{"formula": "HfO4Sn", "sg": "P21/c", "xc": "r²SCAN", "cell volume (Z = 8) [Å³]": 592.3}
{"formula": "BaMgO2", "sg": "P4/nmm", "xc": "OFR2", "unit-cell volume (8 atoms) [Å³]": 118.4}